First-principles data

- MgHfIr4Zn2 in P4/mmm: r²SCAN E above hull 54 meV per atom, cohesive energy 5.49 eV/atom, density of states at the Fermi level 0.31 per eV per atom, Sommerfeld constant without mass enhancement 5.92 mJ/(mol K²), mass density 15.54 g/cm^3, ΔEf with SOC -0.534 eV/atom
- Fr2Cl13 in P-1: r²SCAN+rVV10 E above hull 86 meV per atom, density of states at the Fermi level 0.08 per eV per atom, Sommerfeld constant without mass enhancement 2.9 mJ/(mol K²), mass density 3.12 g/cm^3, ΔEf with SOC -0.715 eV/atom
- Ga8Au2Co3 in Cmmm: r²SCAN E above hull 40 meV per atom, cohesive energy 3.53 eV/atom, density of states at the Fermi level 0.34 per eV per atom, Sommerfeld constant without mass enhancement 10.5 mJ/(mol K²), mass density 9.30 g/cm^3, ΔEf with SOC -0.178 eV/atom
- NiFeSe2 in P-4m2: r²SCAN+rVV10 E above hull 31 meV per atom, cohesive energy 4.15 eV/atom, density of states at the Fermi level 0.70 per eV per atom, Sommerfeld constant without mass enhancement 6.64 mJ/(mol K²), mass density 5.88 g/cm^3